| formula | space group | system | observed | functional | result |
|---|---|---|---|---|---|
| rock-salt YS | Fm-3m | +2% uniaxial strain along [110] | - | PET-OMat-S (machine-learned potential) | lowest optical-branch frequency at the BZ center (negative for an imaginary mode) 278.4 cm⁻¹ |
| AgAu2Sn | P-6m2 | - | - | r²SCAN | lowest optical-branch frequency at the BZ center (negative for an imaginary mode) 71.65 cm⁻¹ |
| N2SiZn | R3m | - | - | revPBE+D3(BJ) | lowest optical-branch frequency at the BZ center (negative for an imaginary mode) 158.1 cm⁻¹ |
| Al2CuNi | P4/mmm | - | - | GGA-PBE | lowest optical-branch frequency at the BZ center (negative for an imaginary mode) 83.13 cm⁻¹ |
| TiVSi2 | R-3m | - | - | PET-MAD-S 1.6 (machine-learned potential) | lowest optical-branch frequency at the BZ center (negative for an imaginary mode) 231.0 cm⁻¹ |
| D022 Al3Ti | - | - | - | GGA-PBE | lowest optical-branch frequency at the BZ center (negative for an imaginary mode) 198.1 cm⁻¹ |
| rhombohedral BaO3Ti | - | at 7.5 GPa | - | GGA-PBEsol | lowest optical-branch frequency at the BZ center (negative for an imaginary mode) 108.1 cm⁻¹ |
| Al3PSb2 | I-4m2 | - | - | GGA-PBEsol | lowest optical-branch frequency at the BZ center (negative for an imaginary mode) 58.01 cm⁻¹; mean κ_lat (T = 300 K) 22.72 W/(m·K); phonon thermal conductivity κph in the plane normal to c at 300 K 25.80 W/(m·K); isotopically pure lattice thermal conductivity κ_pure at 300 K, averaged over x, y and z 23.05 W/(m·K) |
| wurtzite AlAs | P63mc | +3% biaxial strain in the (0001) plane, other dimensions held | - | GGA-PBE | lowest optical-branch frequency at the BZ center (negative for an imaginary mode) 73.36 cm⁻¹ |
| TiTaVC2 | R3m | - | - | GGA-PBEsol | lowest optical-branch frequency at the BZ center (negative for an imaginary mode) 111.6 cm⁻¹ |
| VZn3 | Pm-3m | at 8 GPa | - | LDA | lowest optical-branch frequency at the BZ center (negative for an imaginary mode) 178.4 cm⁻¹ |
| NaCl-type OSr | - | (001) biaxial strain, ε = -3% | - | GGA-PBEsol | lowest optical-branch frequency at the BZ center (negative for an imaginary mode) 133.6 cm⁻¹ |
| AlC2Sc2 | I4/mmm | - | - | GGA-PBEsol | lowest optical-branch frequency at the BZ center (negative for an imaginary mode) 182.8 cm⁻¹ |
| bromellite (BeO) | - | - | thermal conductivity 250 W/(m K) (wurtzite, ceramic), thermal conductivity 370 W/(m K) (bromellite, in the basal plane), thermal conductivity 2.5 W/(cm K), or 250 W/(m K) (approximate) | GGA-PBEsol | lowest optical-branch frequency at the BZ center (negative for an imaginary mode) 323.7 cm⁻¹; mean κ_lat (T = 300 K) 367.5 W/(m·K); phonon thermal conductivity κph in the plane normal to c at 300 K 368.4 W/(m·K); c-axis lattice thermal conductivity at 300 K 365.8 W/(m·K); isotopically pure lattice thermal conductivity κ_pure at 300 K, averaged over x, y and z 375.4 W/(m·K) |
| fluorite CdF2 | - | fixed CaF2 cell | - | LDA | lowest optical-branch frequency at the BZ center (negative for an imaginary mode) 243.8 cm⁻¹ |
| GaO3Sc | R32 | (0001) biaxial strain, ε = +2.4% | - | SevenNet-l3i5 (machine-learned potential) | lowest optical-branch frequency at the BZ center (negative for an imaginary mode) 146.6 cm⁻¹ |
| AsGa2P2Sb | Imm2 | - | - | PET-MAD-S 1.6 (machine-learned potential) | lowest optical-branch frequency at the BZ center (negative for an imaginary mode) 15.59 cm⁻¹ |
| PbSb2O6 | P-31m | - | - | GGA-PBEsol | lowest optical-branch frequency at the BZ center (negative for an imaginary mode) 76.00 cm⁻¹; mean κ_lat (T = 300 K) 5.277 W/(m·K); phonon thermal conductivity κph in the plane normal to c at 300 K 6.725 W/(m·K); c-axis lattice thermal conductivity at 300 K 2.380 W/(m·K); isotopically pure lattice thermal conductivity κ_pure at 300 K, averaged over x, y and z 5.301 W/(m·K) |
| BaCaO6Ti2 | P4/mmm | - | - | GGA-PBEsol | lowest optical-branch frequency at the BZ center (negative for an imaginary mode) -132.7 cm⁻¹; average ε∞ 6.543; mean long-wavelength refractive index 2.558; birefringence Δn (ne − no) 0.008 |
| MoN2Ti | P4/mmm | - | - | PET-OMAD-S (machine-learned potential) | lowest optical-branch frequency at the BZ center (negative for an imaginary mode) -265.3 cm⁻¹ |
| GeMgN2 | P3m1 | - | - | LDA | lowest optical-branch frequency at the BZ center (negative for an imaginary mode) 152.1 cm⁻¹ |
| Co2OSSb2 | Pm | - | - | PET-OMAD-S (machine-learned potential) | lowest optical-branch frequency at the BZ center (negative for an imaginary mode) 78.08 cm⁻¹ |
| HfSTe | - | sheet, strained +2.25% along both in-plane axes | - | GGA-PBE | lowest optical-branch frequency at the BZ center (negative for an imaginary mode) 73.99 cm⁻¹ |
| NiIr3 | P4/mmm | - | - | GGA-PBEsol | lowest optical-branch frequency at the BZ center (negative for an imaginary mode) 108.7 cm⁻¹; phonon-limited basal-plane resistivity at 300 K 7.231 μΩ-cm; c-axis ρe-ph at 300 K 8.664 μΩ-cm; e-ph coupling constant 0.340; conduction-electron mean free path at 300 K 7.044 nm |